Computed values

crystal  method  remark  result
BiScO3/YLuO3, strained to KTaO3 (001)  a dielectric-dependent hybrid + SOC  this method failed a lab check: barrier for electrons  CBM of YLuO3 relative to BiScO3 2.423 eV
CaSn0.75Ti0.25O3/LaGa0.75Sc0.25O3, strained to LaGa0.75Sc0.25O3 (001)  a dielectric-dependent hybrid + SOC  this method failed a lab check: barrier for electrons  CBM of LaGa0.75Sc0.25O3 relative to CaSn0.75Ti0.25O3 1.314 eV
GaSb/Al0.4375Ga0.5625Sb on Al0.1875Ga0.8125Sb(001)  HSE06 + SOC  -  CBM of Al0.4375Ga0.5625Sb relative to GaSb 0.347 eV; VBM of GaSb relative to Al0.4375Ga0.5625Sb 0.209 eV; calculated band gap of GaSb 0.566 eV; calculated band gap of Al0.4375Ga0.5625Sb 1.123 eV
PbSnO3/LaInO3, strained to PbSnO3 (001)  a dielectric-dependent hybrid + SOC  this method failed a lab check: barrier for electrons  CBM of LaInO3 relative to PbSnO3 1.365 eV
InGaAs (In content 87.5%)/AlAsSb (Sb content 18.75%), strained to InP (001)  HSE06 + SOC  -  CBM of AlAs0.8125Sb0.1875 relative to In0.875Ga0.125As 0.808 eV; VBM of In0.875Ga0.125As relative to AlAs0.8125Sb0.1875 0.313 eV; calculated band gap of In0.875Ga0.125As 0.369 eV; calculated band gap of AlAs0.8125Sb0.1875 1.49 eV
In0.125Al0.5Ga0.375N/AlGaN (Al content 37.5%), strained to GaN (0001)  HSE06 + SOC  -  CBM of Al0.375Ga0.625N relative to In0.125Al0.5Ga0.375N 0.251 eV; calculated band gap of In0.125Al0.5Ga0.375N 3.51 eV; calculated band gap of Al0.375Ga0.625N 3.88 eV
LaAl0.75Sc0.25O3/Ba0.5Sr0.5Hf0.25Ti0.75O3, strained to K0.5Na0.5NbO3 (001)  a dielectric-dependent hybrid + SOC  this method failed a lab check: barrier for electrons  CBM of Ba0.5Sr0.5Hf0.25Ti0.75O3 relative to LaAl0.75Sc0.25O3 -2.365 eV
In0.6875Ga0.3125As0.5P0.5/In0.9375Ga0.0625As0.25P0.75, strained to InP (001)  HSE06 + SOC  -  CBM of In0.9375Ga0.0625As0.25P0.75 relative to In0.6875Ga0.3125As0.5P0.5 0.051 eV; VBM of In0.6875Ga0.3125As0.5P0.5 relative to In0.9375Ga0.0625As0.25P0.75 0.116 eV; calculated band gap of In0.6875Ga0.3125As0.5P0.5 0.945 eV; calculated band gap of In0.9375Ga0.0625As0.25P0.75 1.113 eV
KTaO3/SrZr0.75Ge0.25O3, strained to SrSnO3 (001)  a dielectric-dependent hybrid + SOC  this method failed a lab check: barrier for electrons  CBM of SrZr0.75Ge0.25O3 relative to KTaO3 2.13 eV
In0.5Al0.1875Ga0.3125P0.875Sb0.125/Al0.8125Ga0.1875P0.75Sb0.25, strained to GaAs (001)  HSE06 + SOC  -  CBM of Al0.8125Ga0.1875P0.75Sb0.25 relative to In0.5Al0.1875Ga0.3125P0.875Sb0.125 -0.186 eV; VBM of In0.5Al0.1875Ga0.3125P0.875Sb0.125 relative to Al0.8125Ga0.1875P0.75Sb0.25 0.0845 eV; calculated band gap of In0.5Al0.1875Ga0.3125P0.875Sb0.125 1.63 eV; calculated band gap of Al0.8125Ga0.1875P0.75Sb0.25 1.53 eV
InGaAs (In content 18.75%)/GaAsSb (Sb content 18.75%), strained to GaAs (001)  HSE06 + SOC  -  CBM of GaAs0.8125Sb0.1875 relative to In0.1875Ga0.8125As 0.181 eV; VBM of In0.1875Ga0.8125As relative to GaAs0.8125Sb0.1875 -0.227 eV; calculated band gap of In0.1875Ga0.8125As 1.035 eV; calculated band gap of GaAs0.8125Sb0.1875 0.989 eV
Ge/Si0.46875Ge0.40625Sn0.125, strained to Ge (001)  HSE06 + SOC  -  CBM of Si0.46875Ge0.40625Sn0.125 relative to Ge -0.122 eV; VBM of Ge relative to Si0.46875Ge0.40625Sn0.125 0.196 eV; calculated band gap of Ge 0.716 eV; calculated band gap of Si0.46875Ge0.40625Sn0.125 0.790 eV
GaSb/Hg0.4375Zn0.25Mg0.3125Se on GaSb(110)  HSE06 + SOC  this method failed a lab check: barrier for electrons  CBM of Hg0.4375Zn0.25Mg0.3125Se relative to GaSb -0.818 eV
HgCdTe (Hg content 68.75%)/HgCdTe (Hg content 18.75%), strained to CdTe (001)  HSE06 + SOC  -  CBM of Hg0.1875Cd0.8125Te relative to Hg0.6875Cd0.3125Te 0.578 eV; VBM of Hg0.6875Cd0.3125Te relative to Hg0.1875Cd0.8125Te 0.236 eV; calculated band gap of Hg0.6875Cd0.3125Te 0.105 eV; calculated band gap of Hg0.1875Cd0.8125Te 0.919 eV
InAs/ZnTe, strained to InAs (110)  HSE06 + SOC  this method failed a lab check: barrier for electrons  CBM of ZnTe relative to InAs 1.566 eV
GaAsSb (Sb content 68.75%)/AlAs, strained to In0.235Ga0.765As (001)  HSE06 + SOC  -  CBM of AlAs relative to GaAs0.3125Sb0.6875 -0.162 eV; VBM of GaAs0.3125Sb0.6875 relative to AlAs 1.29 eV; calculated band gap of GaAs0.3125Sb0.6875 0.730 eV; calculated band gap of AlAs 1.85 eV